Computed values

MnV2O4 [P21/c] by r²SCAN+U => calculated smallest direct gap 1.24 eV
C15H11NO3 [P-1, triclinic] by DFT-HSE06 => calculated smallest direct gap 3.68 eV, bandgap calculated with spin–orbit coupling (SOC) 3.60 eV